Simulation summary

In<sub>4</sub>BAs<sub>4</sub>Sb [R3m] by r²SCAN -> unit-cell volume (hexagonal axes, Z = 3) 807.7 Å³